DFT results

PBE gives ZrNi$_{4}$Be$_{8}$ (I4/mmm, tetragonal) a spin polarisation of the current, negative for the minority spin of 0.0 % and a ratio of the highest to the lowest plasma frequency of 1.19.
r2SCAN predicts that Nb$_{4}$NiSi (P4/mcc, tetragonal) has a spin polarisation of the current, negative for the minority spin of 0.0 %, a lowest plasma frequency of any direction of 2.22 eV, a highest plasma frequency of any direction of 3.38 eV, a resistivity times mean free path of 16.5 10⁻¹⁶ Ω m², a resistivity times mean free path, along the best axis of 10.7 10⁻¹⁶ Ω m² and a resistivity times mean free path, along the worst axis of 22.5 10⁻¹⁶ Ω m².
r2SCAN predicts that Pd$_{3}$Bi$_{2}$S$_{2}$ (C2/m, monoclinic) has a spin polarisation of the current, negative for the minority spin of 0.0 %, a lowest plasma frequency of any direction of 2.81 eV, a highest plasma frequency of any direction of 4.10 eV, a resistivity times mean free path of 24.9 10⁻¹⁶ Ω m², a resistivity times mean free path, along the best axis of 19.3 10⁻¹⁶ Ω m² and a resistivity times mean free path, along the worst axis of 39.2 10⁻¹⁶ Ω m².
r2SCAN gives ScNiAl$_{2}$ (Cmcm, orthorhombic) a spin polarisation of the current, negative for the minority spin of 0.0 %.
r2SCAN+rVV10 gives Ni$_{2}$Bi$_{6}$I$_{3}$ (Imm2, orthorhombic) a spin polarisation of the current, negative for the minority spin of 0.0 %, a root-mean-square Fermi velocity of 3.95 10⁵ m/s, a lowest plasma frequency of any direction of 1.69 eV, a resistivity times mean free path of 36.5 10⁻¹⁶ Ω m², a resistivity times mean free path, along the best axis of 25.1 10⁻¹⁶ Ω m² and a resistivity times mean free path, along the worst axis of 65.5 10⁻¹⁶ Ω m².
r2SCAN predicts that cubic perovskite LiWO$_{3}$ (Pm-3m, cubic) has a spin polarisation of the current, negative for the minority spin of 0.0 %, a lowest plasma frequency of any direction of 5.43 eV, a highest plasma frequency of any direction of 5.43 eV, a resistivity times mean free path of 13.7 10⁻¹⁶ Ω m², a resistivity times mean free path, along the best axis of 13.7 10⁻¹⁶ Ω m² and a resistivity times mean free path, along the worst axis of 13.7 10⁻¹⁶ Ω m².
PBE predicts that Y$_{3}$Al (P6$_{3}$/mmc, hexagonal) has a spin polarisation of the current, negative for the minority spin of 0.0 %.
r2SCAN+rVV10 predicts that Nb$_{2}$CCl$_{2}$ MXene (P-3m1, trigonal) has a spin polarisation of the current, negative for the minority spin of 0.0 %, a root-mean-square Fermi velocity of 4.96 10⁵ m/s, a lowest plasma frequency of any direction of 0.67 eV, a resistivity times mean free path of 24.2 10⁻¹⁶ Ω m², a resistivity times mean free path, along the best axis of 16.7 10⁻¹⁶ Ω m² and a resistivity times mean free path, along the worst axis of 234.3 10⁻¹⁶ Ω m².
r2SCAN+rVV10 gives LaCu$_{4}$PO (P-3, trigonal) a spin polarisation of the current, negative for the minority spin of 0.0 %, a root-mean-square Fermi velocity of 3.03 10⁵ m/s, a lowest plasma frequency of any direction of 1.06 eV, a resistivity times mean free path of 36.4 10⁻¹⁶ Ω m², a resistivity times mean free path, along the best axis of 29.9 10⁻¹⁶ Ω m² and a resistivity times mean free path, along the worst axis of 64.8 10⁻¹⁶ Ω m².
r2SCAN+rVV10 predicts that LaRuH$_{4}$ (Cmcm, orthorhombic) has a spin polarisation of the current, negative for the minority spin of 0.0 %, a root-mean-square Fermi velocity of 4.40 10⁵ m/s, a lowest plasma frequency of any direction of 1.11 eV, a resistivity times mean free path of 24.7 10⁻¹⁶ Ω m², a resistivity times mean free path, along the best axis of 10.7 10⁻¹⁶ Ω m² and a resistivity times mean free path, along the worst axis of 105.6 10⁻¹⁶ Ω m².
PBEsol gives Li5Pt4 (P-3m1) a spin polarisation of the current, negative for the minority spin of 0.0 %.
r2SCAN predicts that Ba$_{4}$AlSi$_{3}$ (C2/m, monoclinic) has a spin polarisation of the current, negative for the minority spin of 0.0 %, a lowest plasma frequency of any direction of 0.85 eV, a highest plasma frequency of any direction of 1.80 eV, a resistivity times mean free path of 60.2 10⁻¹⁶ Ω m², a resistivity times mean free path, along the best axis of 44.8 10⁻¹⁶ Ω m² and a resistivity times mean free path, along the worst axis of 148.7 10⁻¹⁶ Ω m².
r2SCAN gives T2-W$_{5}$SiB$_{2}$ a spin polarisation of the current, negative for the minority spin of 0.0 %, a lowest plasma frequency of any direction of 4.92 eV, a highest plasma frequency of any direction of 5.21 eV, a resistivity times mean free path of 10.4 10⁻¹⁶ Ω m², a resistivity times mean free path, along the best axis of 9.6 10⁻¹⁶ Ω m² and a resistivity times mean free path, along the worst axis of 10.9 10⁻¹⁶ Ω m².
r2SCAN+rVV10 predicts that CaPtGe$_{2}$ (Cmcm, orthorhombic) has a spin polarisation of the current, negative for the minority spin of 0.0 %, a root-mean-square Fermi velocity of 5.76 10⁵ m/s, a lowest plasma frequency of any direction of 2.93 eV, a resistivity times mean free path of 22.2 10⁻¹⁶ Ω m², a resistivity times mean free path, along the best axis of 15.8 10⁻¹⁶ Ω m² and a resistivity times mean free path, along the worst axis of 30.3 10⁻¹⁶ Ω m².
r2SCAN predicts that B2 YIr (Pm-3m, cubic) has a spin polarisation of the current, negative for the minority spin of 0.0 %, a lowest plasma frequency of any direction of 3.70 eV, a highest plasma frequency of any direction of 3.70 eV, a resistivity times mean free path of 27.8 10⁻¹⁶ Ω m², a resistivity times mean free path, along the best axis of 27.8 10⁻¹⁶ Ω m² and a resistivity times mean free path, along the worst axis of 27.8 10⁻¹⁶ Ω m².
r2SCAN predicts that Ta$_{3}$Ni$_{4}$P$_{4}$ (Pm, monoclinic) has a spin polarisation of the current, negative for the minority spin of 0.0 %, a lowest plasma frequency of any direction of 2.06 eV, a highest plasma frequency of any direction of 2.39 eV, a resistivity times mean free path of 22.3 10⁻¹⁶ Ω m², a resistivity times mean free path, along the best axis of 19.2 10⁻¹⁶ Ω m² and a resistivity times mean free path, along the worst axis of 26.3 10⁻¹⁶ Ω m².